Calculated properties

LiGa (110) on a MgSe<sub>2</sub> (100) substrate
functional: r2SCAN+rVV10
shortest distance across: 2.40 Å
interface dipole: -0.856 eV

Ti<sub>4</sub>GeAs<sub>7</sub> (space group #6)
functional: r2SCAN
formation energy: -0.67 eV/atom

MgMnZr2O6 (space group R3)
functional: r2SCAN
shear modulus: 80 GPa
Young's modulus: 207 GPa

YMgCd (space group P-62m), (10-10) surface
functional: r2SCAN
surface energy: 1.07 J/m2

W<sub>2</sub>Co (space group #140)
functional: r2SCAN
mean interband ε2 from 800 to 2500 nm: 39

La8SiSb5 (space group I-4)
functional: r2SCAN+rVV10
bulk modulus: 59 GPa

SrCuScTeSe<sub>2</sub> (space group #63)
functional: r2SCAN+rVV10
remark: without LO-TO splitting
highest zone-center phonon frequency: 248 cm-1

MnRhCuAl<sub>2</sub> (space group #107)
functional: r2SCAN
remark: the magnetic order is undecided
largest atomic moment: 3.64 μB
magnetisation: 0.00 T
size of the spin polarisation at Fermi level: 0.00 %
lead of parallel spins over the best other order: -3 meV per magnetic atom

Ti<sub>2</sub>Cu<sub>5</sub>Pd (space group #139)
functional: r2SCAN
formation energy: 0.00 eV/atom

Sr<sub>2</sub>PdCuAl<sub>4</sub> (space group #38)
functional: r2SCAN
elastic constant (C44): 28.1 GPa
elastic constant (C55): 28.0 GPa
elastic constant (C66): 60.2 GPa

Ni<sub>7</sub>Pt (space group #225)
functional: r2SCAN
nearest neighbours (Ni–Ni): 2.52 Å
nearest neighbours (Ni–Pt): 2.52 Å

Ti<sub>3</sub>Ir<sub>3</sub>Al<sub>2</sub> (space group #160)
functional: r2SCAN
bulk modulus: 208 GPa

Mg<sub>2</sub>TiRh<sub>4</sub>In (space group #123)
functional: r2SCAN
reflectance (450 nm): 52 %
reflectance (550 nm): 54 %
reflectance (633 nm): 53 %
reflectance (650 nm): 53 %

Be<sub>6</sub>CdHgTe<sub>8</sub> (space group #216)
functional: MACE-MPA-0 (machine-learned potential)
remark: without LO-TO splitting
highest zone-center phonon frequency: 485 cm-1

LaPt<sub>2</sub>SbAs (space group #129)
functional: r2SCAN
plasma frequency: 3.78 eV
rms Fermi velocity: 6.55 ×10⁵ m/s
resistivity times mean free path: 23.4 ×10⁻¹⁶ Ω m²
lowest plasma frequency: 2.29 eV
highest plasma frequency: 4.34 eV
resistivity times mean free path along best axis: 18.1 ×10⁻¹⁶ Ω m²

inverse spinel magnesium orthostannate (space group #74), point defect O<sub>i</sub>, optimal growth conditions for forming the defect
functional: r2SCAN with HSE06 band edges
remark: further charges may be stable
formation energy with Fermi level at valence band top (charge +1): 1.53 eV
formation energy with Fermi level at valence band top (charge 0): 3.03 eV
formation energy with Fermi level at valence band top (charge -1): 6.84 eV
formation energy with Fermi level at valence band top (charge -2): 10.79 eV